Simulation summary

With r2SCAN+rVV10, we obtain for MgTa<sub>2</sub>O<sub>6</sub> (Pbcn) a cell volume V of 401.0 Å³ and a number of atoms in the cell of 36.

Calculations on MoSn<sub>2</sub>S<sub>3</sub>Se<sub>3</sub> (P3m1) with rev-vdW-DF2 yield a volume of the unit cell (9 atoms) of 203.8 Å³ and a volume per atom of 22.65 Å³.

Calculations on Rb<sub>2</sub>CuVCl<sub>6</sub> (P-3m1) with DFT-PBEsol yield a volume of the conventional unit cell (10 atoms) of 242.2 Å³.

Calculations on Li3MoBr6 (P-62m) with r2SCAN+D4 yield a unit cell volume of 475.0 Å³ and a number of formula units Z of 2.

With DFT (r2SCAN), we obtain for Ba<sub>3</sub>Bi<sub>5</sub>O<sub>12</sub> (P1) a cell volume (Z = 1) of 337.8 Å³.

Calculations on Ba2PbO4 (Pbam) with DFT-PBEsol yield a volume of the unit cell (14 atoms) of 245.5 Å³.

Calculations on Bi8ScIn7O24 (P1) with r2SCANh yield a volume of the unit cell of 558.8 Å³ and a number of formula units Z of 1.

Calculations on Ge<sub>4</sub>SiC<sub>3</sub> (P3m1) with GFN1-xTB (tight binding) yield a unit-cell volume of 124.2 Å³ and a number of atoms in the cell of 8.